Simulation summary

Ba2Au3In4Sn (space group P-4m2) by r2SCAN => energy above hull (E_hull) 30 meV/atom, crystal binding energy relative to isolated atoms 3.33 eV/atom, N(EF) 0.49 per eV per atom, Sommerfeld parameter γ from the bare DOS at EF 11.5 mJ/(mol K²), crystal density 8.85 g cm⁻³, formation enthalpy with spin-orbit coupling -0.621 eV/atom
AuGeTe4 (space group C2/m) by r2SCAN+rVV10 => energy above hull (E_hull) 48 meV/atom, crystal binding energy relative to isolated atoms 2.99 eV/atom, N(EF) 0.48 per eV per atom, Sommerfeld parameter γ from the bare DOS at EF 6.78 mJ/(mol K²), crystal density 8.16 g cm⁻³, formation enthalpy with spin-orbit coupling -0.013 eV/atom
Ca5GaSi2 (space group I4/mcm) by r2SCAN => energy above hull (E_hull) 21 meV/atom, crystal binding energy relative to isolated atoms 3.34 eV/atom, N(EF) 0.40 per eV per atom, Sommerfeld parameter γ from the bare DOS at EF 7.60 mJ/(mol K²), crystal density 2.44 g cm⁻³
Y5Tl4In (space group P4/mmm) by r2SCAN => energy above hull (E_hull) 30 meV/atom, crystal binding energy relative to isolated atoms 3.62 eV/atom, N(EF) 0.62 per eV per atom, Sommerfeld parameter γ from the bare DOS at EF 14.7 mJ/(mol K²), crystal density 8.48 g cm⁻³, formation enthalpy with spin-orbit coupling -0.536 eV/atom
YIr (space group Pnma) by r2SCAN => energy above hull (E_hull) 74 meV/atom, crystal binding energy relative to isolated atoms 6.41 eV/atom, N(EF) 0.24 per eV per atom, Sommerfeld parameter γ from the bare DOS at EF 1.14 mJ/(mol K²), crystal density 10.68 g cm⁻³, formation enthalpy with spin-orbit coupling -0.771 eV/atom [experiment: YIr (phase not stated): formation enthalpy = -132 kJ/mol (298 K, high temperature calorimetry)]
Ta2Mn3Ir (space group R-3m) by r2SCAN => energy above hull (E_hull) 28 meV/atom, crystal binding energy relative to isolated atoms 5.75 eV/atom, N(EF) 0.83 per eV per atom, Sommerfeld parameter γ from the bare DOS at EF 11.76 mJ/(mol K²), crystal density 13.48 g cm⁻³, formation enthalpy with spin-orbit coupling -0.312 eV/atom
Eu2PtH4 (space group I4/mmm) by r2SCAN => energy above hull (E_hull) 0.0 meV/atom, crystal binding energy relative to isolated atoms 3.52 eV/atom, N(EF) 0.67 per eV per atom, Sommerfeld parameter γ from the bare DOS at EF 11.13 mJ/(mol K²), crystal density 8.88 g cm⁻³, formation enthalpy with spin-orbit coupling -0.745 eV/atom
Sc3Au5 (space group P-62m) by r2SCAN => energy above hull (E_hull) 88 meV/atom, crystal binding energy relative to isolated atoms 4.43 eV/atom, N(EF) 0.57 per eV per atom, Sommerfeld parameter γ from the bare DOS at EF 10.80 mJ/(mol K²), crystal density 12.11 g cm⁻³, formation enthalpy with spin-orbit coupling -0.819 eV/atom
La4Ge2N (space group Cmce) by r2SCAN => energy above hull (E_hull) 50 meV/atom, crystal binding energy relative to isolated atoms 5.08 eV/atom, N(EF) 0.58 per eV per atom, Sommerfeld parameter γ from the bare DOS at EF 9.66 mJ/(mol K²), crystal density 6.12 g cm⁻³
Ba3Mg7Ga4 (space group C2/m) by r2SCAN => energy above hull (E_hull) 52 meV/atom, crystal binding energy relative to isolated atoms 2.36 eV/atom, N(EF) 0.53 per eV per atom, Sommerfeld parameter γ from the bare DOS at EF 17.6 mJ/(mol K²), crystal density 3.78 g cm⁻³
ScMg2Zn9 (space group R-3m) by r2SCAN => energy above hull (E_hull) 15 meV/atom, crystal binding energy relative to isolated atoms 1.93 eV/atom, N(EF) 0.36 per eV per atom, Sommerfeld parameter γ from the bare DOS at EF 10.1 mJ/(mol K²), crystal density 5.99 g cm⁻³
SrAg6Au6 (space group Immm) by r2SCAN => energy above hull (E_hull) 31 meV/atom, crystal binding energy relative to isolated atoms 3.26 eV/atom, N(EF) 0.27 per eV per atom, Sommerfeld parameter γ from the bare DOS at EF 8.2 mJ/(mol K²), crystal density 12.62 g cm⁻³, formation enthalpy with spin-orbit coupling -0.222 eV/atom